Calculated properties

Q: What does r²SCAN+rVV10 give for C$_{16}$H$_{8}$Cl$_{2}$CuN$_{2}$O$_{4}$ in P2$_{1}$, No. 4?
A: The mean atomic volume is 10.8 Å^3/atom.